Computed values

With MS-PBEl, we obtain for LaTi2Ga2 (I4/mmm) (remark: another spin order may be lower) a net moment of 2.35 μB/formula unit.
With PBEsol, we obtain for FeHg2Al3Ga3 (P-62m) (remark: another spin order may be lower) a total magnetic moment of 0.56 μB/formula unit.
Calculations on NaAu9Zn3 (C2/m) with r2SCAN yield a total magnetic moment per formula unit of 0.00 μB.
Calculations on silver pyrosulfate (P-1) with r2SCAN+rVV10 yield a net magnetic moment of 0.00 μB per formula unit.